{"formula": "CoSb2-type IrN2", "case": "(010)-plane biaxial strain: +2.4%, cell clamped out of plane", "xc": "r2SCAN", "lowest optical phonon at the zone centre (negative if imaginary) [cm⁻¹]": 164.4}
{"formula": "NbRuCo", "sg": "P63/mmc", "xc": "HSE06", "elastic constant C33 [GPa]": 473.1, "elastic constant C44 [GPa]": 98.68, "Poisson's ratio (Hill average)": 0.301, "longitudinal speed of sound in a polycrystal [km/s]": 6.559, "transverse speed of sound in a polycrystal [km/s]": 3.502, "elastic Debye temperature [K]": 490.5}
{"formula": "Y3AlSe6", "sg": "Cmc21", "xc": "r2SCAN and r2SCAN+rVV10", "largest Pockels coefficient [pm/V]": 2.39, "largest n3r [pm/V]": 40.9, "largest n3r over the permittivity along the field [pm/V]": 3.27}
{"formula": "SrCu2F6", "sg": "C2/m", "xc": "r2SCAN", "gap slope with pressure [meV/GPa]": -49.3, "calculated gap slope with log volume [eV]": 2.92, "calculated least direct gap slope with log volume [eV]": 2.92, "log moment slope with log volume": 0.06, "hydrostatic bulk modulus [GPa]": 59.3}